Formula & Symmetry & Theory & Result \\
\hline
CaYIrGe$_{2}$ & C2/m & r2SCAN & field gradient Vzz (Ca) -1.06 ×10²¹ V/m²; field gradient's asymmetry (Ca) 0.40; quadrupole coupling size (Ca) 1.04 MHz; highest NQR line (Ca) 0.220 MHz; field gradient Vzz (Y) -4.19 ×10²¹ V/m²; field gradient's asymmetry (Y) 0.18 \\
Fe$_{2}$AlB$_{2}$ MAB phase & - & r2SCAN & mean phonon frequency (Fe) 261 cm-1; mean phonon frequency (Al) 314 cm-1; mean phonon frequency (B) 620 cm-1 \\